{"formula": "Bi2ZnPdO6", "sg": "R3, no. 146", "case": "n-type carriers", "xc": "HSE06 + spin-orbit coupling", "Seebeck coefficient at 900 K and a carrier concentration of 1e+18 cm⁻³ [μV/K]": -666, "Seebeck coefficient at 900 K and a carrier concentration of 1e+19 cm⁻³ [μV/K]": -468, "Seebeck coefficient at 900 K and a carrier concentration of 1e+20 cm⁻³ [μV/K]": -273, "Seebeck coefficient at 900 K and a carrier concentration of 1e+21 cm⁻³ [μV/K]": -105}
{"formula": "Sr2Nb2O7", "sg": "Cmc21, no. 36", "case": "n-type carriers", "xc": "r2SCAN + spin-orbit coupling", "Seebeck coefficient at 900 K and a carrier concentration of 1e+18 cm⁻³ [μV/K]": -706, "Seebeck coefficient at 900 K and a carrier concentration of 1e+19 cm⁻³ [μV/K]": -508, "Seebeck coefficient at 900 K and a carrier concentration of 1e+20 cm⁻³ [μV/K]": -314, "Seebeck coefficient at 900 K and a carrier concentration of 1e+21 cm⁻³ [μV/K]": -143}